Computed values

formula & symmetry & method & permittivity at 633 nm (ε1) & permittivity at 633 nm (ε2) \\
\hline
YIrAl$_{4}$Ge$_{2}$ & R$\bar{3}$m & r²SCAN & 10 & 30 \\